Calculated properties

compound; space group; system; method; remark; result
KTlCl4(101) slab; No. 88; 12.6 Å film; TPSS; -; conduction band minimum below the vacuum level 4.34 eV
PbCuScSeS2; No. 63; -; r²SCAN; -; "hole effective mass along a 0.34 m₀; hole effective mass along c 1.2 m₀; b-axis hole mass mh,b 4.1 m₀"
Sr2ScAsO6; No. 225; -; r²SCAN; -; "optical permittivity ε_opt 4.03; ionic part of the relative permittivity 18.9; n 2.01; optical birefringence 0.000; sub-bandgap reflectance 0.112; electronic polarizability 14.3 Å³ per formula unit"
Ag2HgSnS4; I-42m; -; MACE-MPA-0 (machine-learned potential); -; "single-crystal elastic constant C44 21.69 GPa; Poisson's ratio (Voigt–Reuss–Hill average) 0.371; isotropic aggregate VP 3.483 km/s; transverse elastic wave velocity in the polycrystal 1.578 km/s; Debye temperature from elastic constants 180.0 K"
Rb2Pd3S4; No. 69; CB electrons; r2SCAN + spin-orbit coupling; The undoped crystal's own electrons and holes change the coefficient by 10 μV/K or more up to 10¹⁸ per cm³ at 900 K, and the second set's often at heavier doping and lower temperature too. Those values hang on the gap, and on giving electrons and holes the same relaxation time. r2SCAN usually makes a gap too narrow. HSE06 gives these bands a gap of 2.20 eV; "(S²σ/τ)_max at T = 300 K 20 ×10¹⁰ W/(m K² s); (S²σ/τ)_max at T = 600 K 36 ×10¹⁰ W/(m K² s); (S²σ/τ)_max at T = 900 K 39 ×10¹⁰ W/(m K² s)"
Sr2PdO4; No. 55; -; r²SCAN; -; "second-order elastic constant C11 157 GPa; second-order elastic constant C12 92.6 GPa; second-order elastic constant C13 44.6 GPa; second-order elastic constant C22 159 GPa; second-order elastic constant C23 68.3 GPa; second-order elastic constant C33 222 GPa"
SrCa4Ag2; No. 11; -; r2SCAN+SOC; -; electronic DOS in a window of about ±0.4 eV centered on the Fermi energy 0.799 states/eV per atom
C-terminated tungsten carbide (0001) (tungsten carbide type)–gallium (010) interface; -; -; r2SCAN+rVV10; -; "reversible work per unit area to separate the interface into two free surfaces 3.60 J/m2; equilibrium contact angle 0 °; metal–substrate distance 1.20 angstrom"
ordered Cd0.25Hg0.25Zn0.5Se; No. 111; +3% shear strain between [110] and [001]; HSE; -; frequency of the lowest Γ-point optical mode (negative values denote imaginary frequencies) 35.12 cm⁻¹
CrFe2Pd8; C2/m; -; GGA-PBEsol; "not the ground state; without LO-TO splitting"; highest optical phonon frequency at Γ 226 cm⁻¹
Cs2AgCuTe2; No. 187; -; AM05; -; bulk modulus B 30 GPa
ordered Sn0.5Ge0.25Si0.25; No. 25; -; LDA; -; frequency of the lowest Γ-point optical mode (negative values denote imaginary frequencies) 58.47 cm⁻¹
ordered PbHf0.75Ti0.25O3; No. 6; -; r²SCAN; -; "G-modulus 62 GPa; E 161 GPa"
CdGePAs; Cc; (010) surface, 8.2 Å film; PBEsol+D3(BJ); -; calculated lowest direct bandgap 0.835 eV
Zr2FeNi3; No. 166; -; r²SCAN; -; "EFG tensor eigenvalue Vzz for Ni -1.01 ×10²¹ V/m²; EFG asymmetry (Ni) 0.01; Ni quadrupolar coupling magnitude 3.98 MHz; highest-frequency Ni NQR line 1.99 MHz"
MgSeO3; No. 62; N incorporated on the O sublattice, site 4c at 0.07 0.25 0.82; r2SCAN with HSE06 band edges; -; "no. of unpaired electrons for defect charge +1 0.00; no. of unpaired electrons for defect charge 0 1; no. of unpaired electrons for defect charge -1 0.00"
Sc2Ni3IrSn4; No. 115; -; r²SCAN; -; "maximum ρλ over the transport axes 16.3 ×10⁻¹⁶ Ω m²; transport spin polarization Pt -2 %"
InPuCl4; No. 15; -; r2SCAN+U; -; Pu magnetic moment 4.70 μB
Sc4PtAg2In; No. 166; -; r²SCAN; -; absorptive part ε2 of the interband dielectric function averaged from 800 to 2500 nm 26
Eu2PtSi3; P6/mmm; -; r²SCAN; -; "interband ε2 at 3 eV 12; interband ε2 at 5 eV 6.6"
Ca2BiSbO6; No. 148; -; B3PW91; -; "calculated lowest direct bandgap 4.584 eV; median photon energy of the optical transitions 8.840 eV"
RhZn3; No. 139; -; r²SCAN; -; "real permittivity ε′ at 633 nm 0.67; dielectric loss factor ε″ at 633 nm wavelength 10"
La2AgIrO6; No. 148; -; r²SCAN; -; "nearest-neighbour bond length d(Ir–O) 1.97 angstrom; nearest-neighbour bond length d(Ag–O) 2.35 angstrom; nearest-neighbour bond length d(La–O) 2.37 angstrom"
TiNbRu3Ga; Amm2; -1.5% uniaxial strain along [001]; r²SCAN; -; atomic volume 14.5 Å3/atom